Simulation summary

r2SCAN+U gives Ca2NiCoSi4O12 [C2] (evaluated at temperature T = 600 K) a force from third-order IFCs as % of that from second-order IFCs at classical thermal displacements of 19, a percentage contribution of four-phonon processes to the scattering of heat-carrying phonons of 14 and a coherence contribution to lattice thermal conductivity in percent of 22.
r2SCAN+rVV10 predicts that Th3Bi4 [I-43d] (at 600 K) has a force from third-order IFCs as % of that from second-order IFCs at classical thermal displacements of 22, a percentage contribution of four-phonon processes to the scattering of heat-carrying phonons of 10 and a coherence contribution to lattice thermal conductivity in percent of 18.
r²SCAN gives MnAlCr2Se6 [R3] (evaluated at temperature T = 600 K) a force from third-order IFCs as % of that from second-order IFCs at classical thermal displacements of 27, a percentage contribution of four-phonon processes to the scattering of heat-carrying phonons of 8 and a coherence contribution to lattice thermal conductivity in percent of 12.
r2SCAN+rVV10 predicts that Sr3InP3 [Pnma] (evaluated at temperature T = 300 K) has a force from third-order IFCs as % of that from second-order IFCs at classical thermal displacements of 19, a percentage contribution of four-phonon processes to the scattering of heat-carrying phonons of 7 and a coherence contribution to lattice thermal conductivity in percent of 9.